DFT (r2SCAN) run on PaNiP (P63/mmc) finished: discrepancy between the Ni d states below E_F and those of Cu = 0.23 eV